{"formula": "copper indium aluminum telluride Cu₂InAlTe₄", "sg": "I4̄", "case": "(101) slab, terminated by Te over Al, from the bulk band edges", "xc": "HSE06 hybrid DFT", "surface electron affinity [eV]": 3.79}
{"formula": "Cu₂CdSnSe₂S₂ (100) surface", "sg": "Fmm2", "case": "terminated by Cu₂Se₂ over CdSnS₂, from the bulk band edges", "xc": "r2SCAN meta-GGA", "surface electron affinity [eV]": 5.41}
{"formula": "alpha-germanium monotelluride (112̄0) surface", "sg": "R3m", "case": "terminated by GeTe over GeTe, from the bulk band edges", "experimental value": "GeTe (R3m): surface electron affinity = 4.2 eV (2e+20 carriers per cm³, from Al-Al2O3-GeTe junction, tunnelling)", "xc": "r2SCAN+rVV10", "surface electron affinity [eV]": 4.07}
{"formula": "strontium lead telluride SrPb₂Te₃", "sg": "P3̄m1", "case": "(112̄0) slab, 11.5-Å-thick slab", "xc": "HISS", "surface electron affinity [eV]": 3.37}
{"formula": "C₈H₁₀K₄O₁₃ (201̄) surface", "sg": "C2", "case": "terminated by H over O, from the bulk band edges", "xc": "r2SCAN+rVV10", "surface electron affinity [eV]": -0.01}
{"formula": "zinc beryllium selenide Zn₃BeSe₄", "sg": "I4̄2m", "case": "(110) slab, terminated by Se over 2 Zn, from the bulk band edges", "xc": "r2SCAN meta-GGA", "surface electron affinity [eV]": 3.49}
{"formula": "sodium lithium zinc telluride NaLiZnTe₂", "sg": "P3m1", "case": "(112̄0) slab, 6.6-Å-thick slab", "xc": "MS-B86bl", "surface electron affinity [eV]": 2.84}
{"formula": "Bi₂OSe₂ (102) surface", "sg": "P4/nmm", "case": "terminated by Se over Se and O, from the bulk band edges", "xc": "HSE06 hybrid DFT", "surface electron affinity [eV]": 4.91}